rutile VO2 in #136
functional: DFT (PBE)
net moment per formula unit: 0.99 μB

MnMoN2 in #57
functional: DFT (r2SCAN)
net magnetic moment: 0.00 μB per formula unit

BeGaAlO4 in #62
functional: DFT (r2SCAN)
total magnetic moment: 0.00 μB per formula unit

rocksalt TiB in #225
functional: DFT (r2SCAN)
magnetic moment: 0.00 μB/formula unit

Rb2PtH6 in #164
functional: DFT (r2SCAN)
net magnetic moment: 0.00 μB/formula unit

CdAlSbTe in #25
functional: DFT (r2SCAN)
magnetic moment: 0.00 μB per formula unit

Ca2TiSiO6 in #225
functional: DFT (r2SCAN)
net magnetic moment: 0.00 μB/formula unit

HfBeBi in #129
functional: r2SCAN+rVV10
remark: the magnetic order is undecided
total spin moment: 0.3 μB/formula unit

hexagonal GdCu5
functional: DFT (r2SCAN)
total magnetic moment: 7.46 μB/formula unit

ZrVNi2Ge4 in #99
functional: DFT (PBEsol)
remark: another spin order may be lower
total spin moment: 0.71 μB per formula unit

Ni11CdO16 in P-4m2
functional: DFT (r2SCAN)
remark: another spin order may be lower
net magnetic moment: 2.02 μB/formula unit

ThCrB4 in #55
functional: DFT (r2SCAN)
total spin moment per formula unit: 0.00 μB

Dy2O2S in #164
functional: hybrid DFT (HSE06)
remark: other calculations of this phase find no net moment
net magnetic moment: 10.0 μB per formula unit

RbMnGa2O5 in Ama2
functional: r2SCAN+U
magnetic moment: 0.00 μB per formula unit

BaAgAl2Sn in #129
functional: DFT (r2SCAN)
net moment per formula unit: 0.00 μB

NbSe2Br2 in #12
functional: DFT (r2SCAN)
net magnetic moment: 0.00 μB/formula unit